- AgSc3Ru2Te3 (Imm2): r²SCAN unit cell volume (Z = 2) 385.6 Å³, volume per atom 21.42 Å³
- orthorhombic La3Pt2Cu (Pnma): r²SCAN unit cell volume (24 atoms) 617.0 Å³
- L12 Pd3Fe: PET-OMat-S (machine-learned potential) unit cell volume (4 atoms) 58.76 Å³
- Li3U3P4 (I-43d): PBE unit cell volume (40 atoms) 685.6 Å³